DFT results

At the r²SCAN level, La$_{2}$Bi$_{2}$O$_{7}$ (space group P2$_{1}$) shows an electron effective mass for density of states calculations of 1.6 m_0, an effective conduction band density of states (300 K) of 5.2e+19 cm⁻³, an energy separation to the next conduction band of 0.07 eV, a valence-band hole effective mass of 14 m_0, an effective hole mass for density of states calculations of 9.7 m_0 and an effective density of states for holes at T = 300 K of 7.6e+20 cm⁻³. At the r²SCAN level, Cu$_{2}$HgSiS$_{4}$ (space group I$\bar{4}$2m) shows an electron effective mass for density of states calculations of 0.19 m_0, an effective conduction band density of states (300 K) of 2.2e+18 cm⁻³, an energy separation to the next conduction band of 1.57 eV, a valence-band hole effective mass of 1.0 m_0, an effective hole mass for density of states calculations of 2.8 m_0 and an effective density of states for holes at T = 300 K of 1.2e+20 cm⁻³. At the r2SCAN+rVV10 level, HgCd3S4 (space group P-43m) shows an electron effective mass for density of states calculations of 0.12 m_0, an effective conduction band density of states (300 K) of 1.1e+18 cm⁻³, an energy separation to the next conduction band of 2.64 eV, a valence-band hole effective mass of 0.82 m_0, an effective hole mass for density of states calculations of 2.2 m_0 and an effective density of states for holes at T = 300 K of 8.2e+19 cm⁻³. According to r²SCAN, RbNa$_{2}$VO$_{4}$ (space group I$\bar{4}$2m) has an electron effective mass for density of states calculations of 2.4 m_0, an effective conduction band density of states (300 K) of 9.3e+19 cm⁻³, an energy separation to the next conduction band of 0.09 eV, a valence-band hole effective mass of 6.7 m_0, an effective hole mass for density of states calculations of 14 m_0 and an effective density of states for holes at T = 300 K of 1.3e+21 cm⁻³. At the r²SCAN level, PtIn8O8 (space group Fm-3m) shows an electron effective mass for density of states calculations of 0.13 m_0, an effective conduction band density of states (300 K) of 1.2e+18 cm⁻³, an energy separation to the next conduction band of 3.02 eV, a valence-band hole effective mass of 4.5 m_0, an effective hole mass for density of states calculations of 16 m_0 and an effective density of states for holes at T = 300 K of 1.6e+21 cm⁻³. According to r2SCAN+U, CaCoSi$_{2}$O$_{6}$ pyroxene has an electron effective mass for density of states calculations of 37 m_0, an effective conduction band density of states (300 K) of 5.6e+21 cm⁻³, an energy of the next same-spin conduction band above the lowest conduction band of 0.00 eV, a valence-band hole effective mass of 14 m_0, an effective hole mass for density of states calculations of 9.7 m_0 and an effective density of states for holes at T = 300 K of 7.6e+20 cm⁻³. At the r²SCAN level, CsPb2NpO6 (space group R3) shows an electron effective mass for density of states calculations of 36 m_0, an effective conduction band density of states (300 K) of 5.5e+21 cm⁻³, an energy separation to the next conduction band of 0.80 eV, a valence-band hole effective mass of 1.7 m_0, an effective hole mass for density of states calculations of 7.3 m_0 and an effective density of states for holes at T = 300 K of 5e+20 cm⁻³. At the r²SCAN level, Ba$_{2}$CaBi$_{2}$CuF$_{14}$ (space group C2/c) shows an electron effective mass for density of states calculations of 19 m_0, an effective conduction band density of states (300 K) of 2.1e+21 cm⁻³, an energy of the next same-spin conduction band above the lowest conduction band of 0.00 eV, an opposite-spin CB edge relative to the overall CB minimum of 3.07 eV, an effective hole mass for density of states calculations of 17 m_0 and an effective density of states for holes at T = 300 K of 1.7e+21 cm⁻³. At the r2SCAN+rVV10 level, Rb$_{2}$PuI$_{4}$Cl$_{2}$ (space group P$\bar{1}$) shows an electron effective mass for density of states calculations of 12 m_0, an effective conduction band density of states (300 K) of 1.1e+21 cm⁻³, an energy of the next same-spin conduction band above the lowest conduction band of 0.16 eV, a valence-band hole effective mass of 2.4 m_0, an effective hole mass for density of states calculations of 2.8 m_0 and an effective density of states for holes at T = 300 K of 1.1e+20 cm⁻³. According to r2SCAN+rVV10, KAgPo (space group P4/nmm) has an electron effective mass for density of states calculations of 0.091 m_0, an effective conduction band density of states (300 K) of 6.9e+17 cm⁻³, an energy separation to the next conduction band of 1.18 eV, a valence-band hole effective mass of 0.55 m_0, an effective hole mass for density of states calculations of 1.5 m_0 and an effective density of states for holes at T = 300 K of 4.6e+19 cm⁻³. According to r²SCAN, trigonal silver fulminate (AgCNO) has an electron effective mass for density of states calculations of 5.7 m_0, an effective conduction band density of states (300 K) of 3.5e+20 cm⁻³, an energy separation to the next conduction band of 0.00 eV, a valence-band hole effective mass of 5.2 m_0, an effective hole mass for density of states calculations of 12 m_0 and an effective density of states for holes at T = 300 K of 1e+21 cm⁻³. According to r2SCAN+rVV10, RbAgLaBr$_{5}$ (space group C2/c) has an electron effective mass for density of states calculations of 28 m_0, an effective conduction band density of states (300 K) of 3.6e+21 cm⁻³, an energy separation to the next conduction band of 0.00 eV, a valence-band hole effective mass of 3.8 m_0, an effective hole mass for density of states calculations of 3.0 m_0 and an effective density of states for holes at T = 300 K of 1.3e+20 cm⁻³.